InAl<sub>2</sub>NAs<sub>2</sub> (space group P3m1) was studied in PBEsol+D3(BJ), where its cell volume V (Z = 1) equals 117.5 Å³.

LaCu<sub>2</sub>GeSi (space group I4mm) was studied in HISS, where its cell volume equals 175.7 Å³ and its number of atoms in the cell equals 10.

Sr<sub>3</sub>CaCl<sub>8</sub> (space group I4/mmm) was studied in SOGGA, where its unit cell volume equals 637.4 Å³ and its number of atoms in the cell equals 24.

Ni<sub>2</sub>NbPO<sub>7</sub> (space group Cm) was studied in DFT (PBEsol) (remark: not the ground state), where its unit cell volume equals 255.4 Å³ and its number of formula units Z equals 2.

Within DFT (PBEsol), NbSiC<sub>2</sub> (space group P3m1) is found to have a unit cell volume of 243.0 Å³, a number of formula units Z of 5 and a volume per atom of 12.15 Å³.

Within r2SCAN+rVV10, Ba<sub>3</sub>Sn<sub>2</sub>P<sub>4</sub> (space group P2<sub>1</sub>/c) is found to have a unit cell volume (Z = 4) of 1110 Å³.

Within PET-OMat-S+D3(BJ) (machine-learned potential), CaCdSbI (space group Pmm2) is found to have a unit cell volume of 166.4 Å³, a number of formula units Z of 1 and a volume per atom of 41.59 Å³.

Within r2SCANh, Heusler Ni2NbGa (space group Fm-3m) is found to have a unit cell volume (16 atoms) of 207.2 Å³.

Within r2SCAN meta-GGA, LaFeH<sub>7</sub> (space group R3m) is found to have a cell volume V (hexagonal axes, Z = 3) of 208.2 Å³.

Within MS-PBEl, Ga<sub>2</sub>Se<sub>2</sub>Te (space group I4<sub>1</sub>md) is found to have a conventional cell volume of 603.4 Å³ and a number of atoms in the cell of 20.

ScIn<sub>2</sub>AlO<sub>6</sub> (space group R3) was studied in SevenNet-l3i5 (machine-learned potential), where its unit cell volume (hexagonal axes) equals 348.1 Å³ and its number of formula units Z equals 3.

InAl<sub>5</sub>N<sub>6</sub> (space group P31m) was studied in PET-OMAD-S (machine-learned potential), where its cell volume V equals 134.3 Å³ and its number of atoms in the cell equals 12.

La<sub>5</sub>IrGa<sub>2</sub> (space group Pbam) was studied in r2SCAN meta-GGA, where its unit cell volume equals 476.3 Å³ and its number of atoms in the cell equals 16.

CsLiCa2Re2O10 (space group Cmcm) was studied in r2SCAN meta-GGA, where its conventional cell volume equals 1048 Å³ and its number of formula units Z equals 4.

Within r2SCAN meta-GGA, CdMg2O3 (space group P3m1) is found to have a unit-cell volume (6 atoms) of 79.42 Å³.

Within MACE-MPA-0 (machine-learned potential), TaO2 (space group Pa-3) is found to have a volume of the conventional unit cell (Z = 4) of 132.2 Å³.

Within DFT (PBEsol), Ba<sub>2</sub>RuHgO<sub>6</sub> (space group Fm-3m) is found to have a cell volume of 580.1 Å³ and a number of atoms in the cell of 40.

Within r2SCAN meta-GGA, TlTa4Sb11O32 (space group P1) is found to have a unit-cell volume (Z = 1) of 643.2 Å³.

Ca3Zr3In2C2 (space group P-4m2) was studied in DFT (PBEsol), where its unit-cell volume equals 209.0 Å³ and its number of atoms in the cell equals 10.

Rb3TmF6 (space group Fm-3m) was studied in r2SCAN meta-GGA, where its cell volume equals 852.8 Å³ and its number of atoms in the cell equals 40.

Within PET-OMat-S (machine-learned potential), T2-MgAl<sub>2</sub>C<sub>2</sub> (space group P-3m1) is found to have a volume of the unit cell of 57.70 Å³ and a number of formula units Z of 1.

Within r2SCAN meta-GGA, KBePO<sub>4</sub> (space group Pna2<sub>1</sub>) is found to have a cell volume V (28 atoms) of 350.0 Å³.

SrCuGa (space group P6<sub>3</sub>/mmc) was studied in PET-OMAD-S (machine-learned potential), where its unit cell volume (Z = 2) equals 139.5 Å³.

LaFeRuO<sub>6</sub> (space group P2<sub>1</sub>/m) was studied in r2SCAN+U, where its cell volume (Z = 2) equals 229.7 Å³.

CsDySiS<sub>4</sub> (space group P2<sub>1</sub>2<sub>1</sub>2<sub>1</sub>) was studied in r2SCAN+rVV10, where its unit cell volume equals 736.1 Å³ and its number of formula units Z equals 4.

Within r2SCAN meta-GGA, LuGa3O6 (space group R3) is found to have a unit cell volume (hexagonal axes) of 315.6 Å³ and a number of atoms in the cell of 30.

Within SOGGA, Ir2ZnGe (space group Fm-3m) is found to have a unit cell volume (Z = 4) of 217.1 Å³.

Zr<sub>2</sub>In<sub>2</sub>Si<sub>3</sub>Te (space group P2<sub>1</sub>/m) was studied in r2SCAN+rVV10, where its volume of the conventional unit cell equals 1036 Å³ and its number of formula units Z equals 6.

HgCdTe<sub>2</sub> (space group P6<sub>3</sub>mc) was studied in Stillinger-Weber (force field), where its cell volume equals 270.7 Å³ and its number of formula units Z equals 2.

Within r2SCAN+rVV10, IrO(AsO<sub>4</sub>) (space group Pnna) is found to have a unit cell volume of 874.7 Å³, a number of formula units Z of 8 and a volume per atom of 15.62 Å³.

Within HSE06 hybrid DFT, GaS (space group I4/mmm) is found to have a cell volume V (Z = 4) of 143.1 Å³.

LiTlP<sub>2</sub>O<sub>7</sub> (space group P2<sub>1</sub>) was studied in r2SCAN meta-GGA, where its unit cell volume (22 atoms) equals 287.5 Å³.